When a neutral Y vacancy in L12 YPd3 (Pm-3m) (32-atom cell) is calculated with HSE06, the density of electronic states g(E) within roughly 0.4 eV on either side of the Fermi level is 0.389 states/eV per atom.
We ran r2SCAN on monoclinic VNi4Ir (No. 12) and found that its density of states at the Fermi level is 0.86 per eV per atom.